Calculated properties

## SrCu2GaSe4 in I-42m
r2SCAN meta-GGA results
cell volume V: 364.3 Å³
number of atoms in the cell: 16
volume per atom: 22.77 Å³